Compound, Space group, Theory, Result
Ga1 Rh4 Sn2 Y1, R3̄m, r2SCAN, unit cell volume (hexagonal axes) 409.7 Å³; number of formula units Z 3; volume per atom 17.07 Å³
Mg3 Nb2 Pt6 Ta1, Cmmm, PBEsol, unit cell volume 375.4 Å³; number of formula units Z 2; volume per atom 15.64 Å³
Ba1 K1 Na4, P6̄m2, PET-MAD-S 1.6 (machine-learned potential), volume of the unit cell 574.7 Å³; number of formula units Z 2
Ba1 Bi1 La1 Ni1 O6, Cm, PBEsol, unit cell volume (Z = 2) 269.9 Å³
Al2 Rh1 Ti1, P4/mmm, r2SCAN, unit-cell volume (4 atoms) 58.78 Å³; volume per atom 14.70 Å³
Ag1 F6 In1 Rb2, Fm3̄m, LDA, volume of the unit cell 659.6 Å³; number of formula units Z 4
Nb2Se3S, P3m1, r2SCAN+D4, volume of the conventional unit cell 132.9 Å³; number of formula units Z 1
As1 Ga1 In1 P1, P3m1, PET-MAD-S 1.6 (machine-learned potential), unit-cell volume (4 atoms) 97.13 Å³; volume per atom 24.28 Å³
Ge1 Ni2 Si1 Ti2, P2₁/m, PBEsol, unit cell volume 157.9 Å³; number of formula units Z 2
Ac3 Sb1 Se3, C2, r2SCAN+rVV10, unit cell volume 866.9 Å³; number of atoms in the cell 28; volume per atom 30.96 Å³
Ti1 Y8, I4/mmm, PET-MAD-S 1.6 (machine-learned potential), unit-cell volume 561.7 Å³; number of atoms in the cell 18; volume per atom 31.21 Å³
alamosite (PbSiO₃), -, PBE+D3, unit cell volume 901.2 Å³; number of atoms in the cell 60
Mg3 N6 Si1 Sn2, P31m, PBE, cell volume 157.7 Å³; number of atoms in the cell 12
Mo1 N2 Zn1, P6₃/mmc, MACE-MPA-0 (machine-learned potential), cell volume V 81.91 Å³; number of atoms in the cell 8
C1 Hf2 N3 Si1 Ti3, Imm2, PET-OMAD-S (machine-learned potential), volume of the conventional unit cell (20 atoms) 253.4 Å³; volume per atom 12.67 Å³
In1 La1 O1, P4/nmm, r2SCAN, volume of the conventional unit cell (6 atoms) 143.4 Å³